Calculated properties

At the rVV10 level, Hg8Te3Se5 [Cm] shows a mean first-shell distance ⟨R⟩ for the Hg site of 3.008 angstrom.